With r²SCAN+rVV10, we obtain for In₂VTe₄ [P3̄m1, no. 164] a centroid of the occupied Te 5s PDOS (E_VBM = 0) of -11.43 eV, a per-atom electron population of the occupied Te(5p) states of 4.4 and a centroid of the occupied Te 5p PDOS (E_VBM = 0) of -2.88 eV.

With r²SCAN+U+rVV10, we obtain for RbTlFe₂Cl₈ [C2/m, no. 12] a centroid of the occupied Fe 3d PDOS (E_VBM = 0) of -5.33 eV, a per-atom electron population of the occupied Cl(3p) states of 5.5 and a centroid of the occupied Cl 3p PDOS (E_VBM = 0) of -1.52 eV.